Calculated properties

Formula & Method & ΔE (vs. Fd-3m phase) [meV per atom] \\
\hline
stishovite (silica) & SevenNet-0 (machine-learned potential) & 187.7 \\